Calculated properties

AuAgF3 [No. 14] was studied in r2SCAN, where its electron band mass equals 1.80 m_0.